Simulation summary

At the GGA-PBE level, W2FeBe3 (space group P63/mmc) shows a unit cell volume of 131.4 Å³ and a number of atoms in the cell of 12.
According to PET-OMat-S (machine-learned potential), Nb2TaMo2W4 (space group #12) has a unit cell volume (Z = 2) of 300.3 Å³.